DFT results

We ran SevenNet-l3i5 (machine-learned potential) on RuPtAgAl in F-43m and found that its elastic constant C11 is 203.4 GPa, its elastic constant C12 is 204.6 GPa and its elastic constant C44 is 53.75 GPa.